DFT results

Task: estimate the r²SCAN result for TaCo2B in Pnma.
Answer: volume of the unit cell (Z = 4) 168.5 Å³

Q: What does mBEEF give for cubic SbGaO3 in No. 221?
A: The volume of the conventional unit cell is 56.04 Å³ and the number of atoms in the cell is 5.

Q: What does r²SCAN give for tetragonal BaSiN2 in No. 122?
A: The unit-cell volume is 230.8 Å³ and the number of formula units Z is 4.

Task: estimate the r²SCAN result for hexagonal Ru3Ir in No. 194.
Answer: conventional cell volume 109.3 Å³ and number of formula units Z 2

Task: estimate the r²SCAN result for triclinic Au3AlBi in No. 2.
Answer: volume of the conventional unit cell 210.5 Å³ and number of atoms in the cell 10

Task: estimate the GGA-PBE result for TaNiSi2 in Pmn21.
Answer: volume of the unit cell 107.7 Å³, number of formula units Z 2 and volume per atom 13.47 Å³

Q: What does optB86b-vdW give for olivine-type Mg2GeSe4?
A: The cell volume is 673.4 Å³ and the number of atoms in the cell is 28.

Q: What does MS-PBEl give for tetragonal Ir4Pd in No. 87?
A: The cell volume is 140.3 Å³ and the number of atoms in the cell is 10.

Task: estimate the MS2 result for tetragonal PbTiO2S in No. 123.
Answer: cell volume (Z = 1) 76.61 Å³ and volume per atom 15.32 Å³

Q: What does SevenNet-l3i5 (machine-learned potential) give for rutile NiF2 in P42/mnm?
A: The unit cell volume (Z = 2) is 68.97 Å³.

Task: estimate the PET-MAD-S 1.6 (machine-learned potential) result for trigonal GaIn2As2Sb in No. 156.
Answer: unit-cell volume (6 atoms) 172.0 Å³ and volume per atom 28.67 Å³

Task: estimate the r²SCAN result for tetragonal YPdGa6 in No. 123.
Answer: cell volume 146.3 Å³ and number of formula units Z 1

Q: What does CHGNet 0.3.0 (machine-learned potential) give for cubic titanium in No. 229?
A: The unit cell volume (2 atoms) is 34.97 Å³.

Task: estimate the PET-OMat-S+D3(BJ) (machine-learned potential) result for monoclinic Cs2InBr3Cl2 in No. 8.
Answer: volume of the unit cell (Z = 2) 627.0 Å³

Task: estimate the r²SCAN result for trigonal In5GaAs6 in No. 157.
Answer: cell volume V 329.4 Å³, number of atoms in the cell 12 and volume per atom 27.45 Å³

Task: estimate the GGA-PBEsol result for orthorhombic zirconium(IV) silicate in No. 47.
Answer: unit cell volume 126.5 Å³, number of atoms in the cell 12 and volume per atom 10.54 Å³